* RhZrSbSe<sub>5</sub> (C2/m, monoclinic): PET-MAD, harmonic, on a structure that the potential relaxed and DFT didn't lowest optical phonon at Γ (negative if imaginary) by a learned potential 26 cm⁻¹, highest phonon at Γ without the LO shift by a learned potential 279 cm⁻¹, lowest phonon among the waves that double the cell (negative if imaginary) by a learned potential 10 cm⁻¹, most imaginary phonon (negative, or 0 if there is none) by a learned potential 0 cm⁻¹, top of the phonon spectrum by a learned potential 281 cm⁻¹, mean phonon frequency by a learned potential 144 cm⁻¹
* Hf<sub>2</sub>Ni<sub>3</sub>Al<sub>9</sub> (C2/c, monoclinic): r²SCAN states at the Fermi level 0.36 per eV per atom